When LuNi (space group No. 62) is calculated with BEEF-vdW, the unit-cell volume (8 atoms) is 153.4 Å³.
We ran WC on ZrS2 (space group No. 227) and found that its unit-cell volume is 1092 Å³ and its number of formula units Z is 16.
When SrCuNiP2 (space group No. 119) is calculated with HSE12s+SOC, the unit-cell volume is 157.3 Å³, the number of formula units Z is 2 and the volume per atom is 15.73 Å³.
When TlI-type SnS is calculated with LDA, the unit-cell volume is 178.1 Å³ and the number of atoms in the cell is 8.
When β-Nb3Br8 is calculated with SevenNet-l3i5+D3(BJ) (machine-learned potential), the unit-cell volume (hexagonal axes, 66 atoms) is 1688 Å³ and the volume per atom is 25.57 Å³.
We ran SevenNet-0 (machine-learned potential) on W4VRu (space group No. 123) and found that its unit-cell volume (Z = 1) is 92.89 Å³.
When Sc2Co3Ga (space group R-3m) is calculated with r2SCAN+rVV10, the unit-cell volume (hexagonal axes) is 247.1 Å³ and the number of atoms in the cell is 18.
We ran r2SCAN on CdLuAsS (space group No. 160) and found that its unit-cell volume (hexagonal axes, 12 atoms) is 343.2 Å³.
We ran GFN1-xTB (tight binding) on B3PN2 (space group No. 44) and found that its unit-cell volume (Z = 2) is 93.41 Å³ and its volume per atom is 7.784 Å³.
When LuTaOTe2 (space group No. 166) is calculated with r2SCAN+rVV10, the unit-cell volume (hexagonal axes) is 640.8 Å³ and the number of atoms in the cell is 30.
When aragonite CaCO3 (space group No. 62) is calculated with LDA, the unit-cell volume is 210.4 Å³ and the number of atoms in the cell is 20.
We ran r2SCAN on ReB (space group No. 187) and found that its unit-cell volume is 21.14 Å³, its number of atoms in the cell is 2 and its volume per atom is 10.57 Å³.
When CdSiP2 (space group No. 122) is calculated with OFR2, the unit-cell volume is 336.7 Å³ and the number of atoms in the cell is 16.
We ran r2SCAN on Ir2AgZn5 (space group No. 139) and found that its unit-cell volume (Z = 2) is 224.9 Å³.
When L10 PdZn (space group P4/mmm) is calculated with r2SCAN, the unit-cell volume (Z = 1) is 27.86 Å³.
We ran SevenNet-0 (machine-learned potential) on GaAlAsP (space group No. 8) and found that its unit-cell volume is 531.5 Å³ and its number of atoms in the cell is 24.